Simulation summary

Task: estimate the r2SCAN meta-GGA result for SrAgAu4 (space group No. 216).
Answer: ε_2^inter(3 eV) 7.2 and ε_2^inter(5 eV) 3.6

Task: estimate the r2SCAN with HSE06 band edges result for H in an interstitial position in baddeleyite titanium(IV) oxide (in the growth that favours it most) (remark: further charges may be stable).
Answer: formation energy with the Fermi level at midgap 0.30 eV

Task: estimate the HSE06 hybrid DFT result for FrRb2Ag3Bi2 (space group No. 166).
Answer: calculated direct band gap 1.712 eV

Task: estimate the DFT (PBEsol) result for InGa5Sb6 (space group Pmm2) (remark: without LO-TO splitting).
Answer: ω_max(Γ) 215 cm^-1

Task: estimate the r2SCAN + SOC result for Cr3CAs (space group No. 63).
Answer: magnetization due to electron spin 0.55 T

Q: What does r2SCAN-L give for tetragonal Pt3Al (space group No. 127)?
A: The electronic density of states near the Fermi level (within about 0.4 eV) is 0.551 states/eV per atom.

Task: estimate the DFT-LDA result for wurtzite aluminium arsenide (remark: doubtful: the k-points may have missed a band edge, or a crossing of bands).
Answer: calculated electronic band gap 1.64 eV
In the lab, AlAs (F-43m) shows a band gap of 2.17 eV (300 K).

Task: estimate the r2SCAN meta-GGA result for V3W (space group P4/mmm).
Answer: ε_2^inter(3 eV) 20 and ε_2^inter(5 eV) 15

Task: estimate the rev-vdW-DF2 result for HfGeTe4 (space group No. 11) (no spin).
Answer: ρ 6.42 g/cm^3
Measurements on HfGeTe4 (orthorhombic, Cmc21) find a density of 7.35 g/cm³ (113 K, X-ray density).

Task: estimate the r2SCAN meta-GGA result for Mg5CdS6 (space group No. 12).
Answer: bulk modulus B_0 80 GPa

Q: What does HSE06 hybrid DFT give for Na3NdEr2Se6 (space group No. 12) (remark: 4f levels left out)?
A: The calculated minimum direct band gap is 3.10 eV.

Task: estimate the r2SCAN+U+rVV10 result for iron(III) oxychloride (space group No. 59).
Answer: magnetization M 0.00 Bohr magnetons per atom

Task: estimate the r2SCAN meta-GGA result for SmIr2Si2 (space group No. 129).
Answer: optical absorption per unit volume of a small spherical particle in water between 400 and 700 nm 17 μm²/μm³ and optical absorption per unit volume of a small spherical particle in water between 700 and 1350 nm 6.4 μm²/μm³

Q: What does r2SCAN meta-GGA give for Sr2CuTeS5 (space group No. 36)?
A: The DOS-weighted average of E − E_VBM over occupied S 3p states is -2.49 eV.

Task: estimate the r2SCAN+rVV10 result for the HfO2(001) (tetragonal zirconia structure)–Pd(111) interface.
Answer: metal–substrate distance 2.01 angstrom

Q: What does r2SCAN meta-GGA give for LiYF4 (space group I41/a) (at 600 K)?
A: The κ_lat (a axis) is 2.7 W m-1 K-1, the phonon thermal conductivity along b is 2.7 W m-1 K-1 and the phonon thermal conductivity parallel to c is 3.5 W m-1 K-1.

Q: What does r2SCAN meta-GGA give for CaCo3As2 (space group No. 12)?
A: The 3d-projected local density of states at the Fermi level per eV per calcium atom is 0.19, the 3d-projected local density of states at the Fermi level per eV per cobalt atom is 0.67, the 4s-projected local density of states at the Fermi level per eV per arsenic atom is 0.019 and the 4p-projected local density of states at the Fermi level per eV per arsenic atom is 0.28.

Task: estimate the r2SCAN+U+rVV10 result for TiSiO3 (space group No. 12).
Answer: cell volume per atom 12.2 Å³ per atom

Task: estimate the r2SCAN meta-GGA result for NiRhPd (space group No. 8).
Answer: average atomic basin volume of nickel from Bader analysis 10.7 Å3, average atomic basin volume of rhodium from Bader analysis 14.4 Å3 and average atomic basin volume of palladium from Bader analysis 14.7 Å3

Q: What does r2SCAN meta-GGA give for SrSnF6 (space group No. 225)?
A: The peak center of the strongest Raman line is 615 cm^-1, the area % of the strongest Raman peak is 65, the differential Raman cross section per unit volume of the strongest line is 30 ×10⁻⁹ per cm per sr, the total Raman scattering efficiency is 46 ×10⁻⁹ per cm per sr and the mean optical dielectric constant is 1.79.

Q: What does r2SCAN, from the Fermi surface give for MoNi12Zn3 (space group P4/mmm)?
A: The direction-averaged plasma frequency is 2.57 eV.

Q: What does r2SCAN+U+rVV10 give for K4AgCuSiF12 (space group Immm)?
A: The largest atomic magnetic moment is 0.72 μ_B and the saturation magnetisation μ_0M_s is 0.00 T.

Task: estimate the r2SCAN meta-GGA result for a neutral Ta vacancy in Ta3AlC2 (space group P63/mmc) (site 4f at 1/3 2/3 0.13, Ta-rich).
Answer: formation energy E_f 3.99 eV

Q: What does r2SCAN+U+rVV10 give for FrCoCl3 (space group P63/mmc)?
A: The electron density-of-states effective mass is 16 m_0, the electron effective density of states (Nc) at 300 K is 1.6e+21 cm^-3, the energy distance to the next-lowest conduction band with the same spin orientation is 0.71 eV, the hole eff. mass is 3.3 m_0, the density-of-states mass m_d* for holes is 6.3 m_0 and the valence-band effective DOS at 300 K is 3.9e+20 cm^-3.